Computed values

CaPdPtGe2 (space group No. 129) | r2SCAN meta-GGA | worst-axis resistivity scaling figure of merit ρ0 × λ: 38.6 ×10⁻¹⁶ Ω m²
1L ZrS3/As(01-12) interface | r2SCAN+rVV10 | rigid work of separation: 0.336 J m-2 | interlayer spacing at the contact: 3.289 Å | contact work function: 4.458 eV | ΔE_vac on adding the sheet: 0.345 eV
LiBiS2 (space group R-3m) | r2SCAN meta-GGA | formation energy per atom: -0.85 eV per atom
La4BiNTe (space group No. 63) | r2SCAN+rVV10 | net magnetic moment μ: 0.00 Bohr magnetons per atom
Hf4FeNi (space group P4/mmm), on the lattice of Ti4FeNi | r2SCAN meta-GGA (remark: without LO-TO splitting) | highest optical phonon frequency at Γ: 248 cm-1
Li2SrSiTe4 (space group I-42m) | r2SCAN+rVV10 | number of electrons in occupied 3p states per Si atom: 2.5 | number of electrons in occupied 5s states per Te atom: 1.8 | tellurium 5s band centre (filled states only, valence band top at zero): -10.78 eV | number of electrons in occupied 5p states per Te atom: 4.8 | tellurium 5p band centre (filled states only, valence band top at zero): -2.17 eV
Ca6S5Se (space group C2/m) | DFT (PBEsol) | formation energy per atom: -2.19 eV per atom
KNdP4O12 (space group P21), (011) surface | r2SCAN meta-GGA (remark: may be polar) | surface energy σ: 0.98 J m-2
amorphous TeO2, interstitial F | HSE06 hybrid DFT (remark: this method missed its lab check; a learned potential made the glass) | σ of the vertical level E − EV over sites, q = 0 → -1: 0.29 eV
Sr2VF7 (space group No. 14) | r2SCAN+U | single-crystal elastic constant C11: 108 GPa | single-crystal elastic constant C12: 58.3 GPa | single-crystal elastic constant C13: 58.2 GPa | single-crystal elastic constant C22: 141 GPa | single-crystal elastic constant C23: 63.4 GPa | single-crystal elastic constant C33: 127 GPa
HgZnS2 (space group No. 31) | r2SCAN meta-GGA (remark: signs depend on the cell's orientation) | electronic contribution to the electro-optic coefficient r33: 3.11 pm/V | electronic contribution to the electro-optic coefficient r51: -1.19 pm/V | electronic contribution to the electro-optic coefficient r13: -1.15 pm/V | electronic contribution to the electro-optic coefficient r23: -0.97 pm/V | electronic contribution to the electro-optic coefficient r42: -1.02 pm/V
HgCrTeO6 (space group No. 15) | HSE06 hybrid DFT | theoretical energy band gap: 2.85 eV